CrY (Pbcm) | DFT (r2SCAN) | mass density: 4.97 g/cm^3 | decomposition energy (negative if stable): 93 meV atom⁻¹ | cohesive energy: 3.71 eV per atom | N(EF): 0.45 per eV per atom
CeVO4 (I41/amd) | DFT (r2SCAN) | cohesion energy: 6.58 eV per atom
TlLiNa2Cl6 (R3) | r2SCAN+rVV10 | in-plane (ab) hole effective mass: 3.9 m_0 | c-axis hole mass mh,c: 20 m_0
vanadium(III) nitride (I4_1md) | r2SCAN+SOC (remark: The undoped crystal's own electrons and holes change the coefficient by 10 μV/K or more up to 10¹⁹ per cm³ at 300 K, up to 10²⁰ at 600 K and up to 10²⁰ at 900 K, and the second set's often at heavier doping and lower temperature too. Those values hang on the gap, and on giving electrons and holes the same relaxation time. r2SCAN usually makes a gap too narrow. HSE06 gives these bands a gap of 0.34 eV) | thermopower S (undoped, T = 300 K): 91 uV/K | thermopower S (undoped, T = 600 K): 45 uV/K | thermopower S (undoped, T = 900 K): 34 uV/K
Ba2CrN3 (P-1) | DFT (r2SCAN) | elastic constant C44: 44.9 GPa | elastic constant C55: 39.0 GPa | elastic constant C66: 21.1 GPa | elastic constant C14: 2.7 GPa | elastic constant C15: -2.5 GPa | elastic constant C16: -6.7 GPa
Ta12O29 (C2/m), (20-1) slab, outermost layer O (out of TaO), subsurface Ta (out of TaO2), 2 O (out of TaO2), Ta (out of TaO) and 2 O | DFT (r2SCAN) | half the trace of the surface stress tensor (tensile positive): 4.1 N/m
Ir2Sr2Si (C2/c), recoil-free γ-ray resonance absorption by iridium-193 | DFT (r2SCAN) | Ir IS vs. Ir metal: 1.28 mm/s
NbVO4 (C2/m), (001) slab, 12.5 Å film | DFT (r2SCAN) | surface electron affinity: 3.93 eV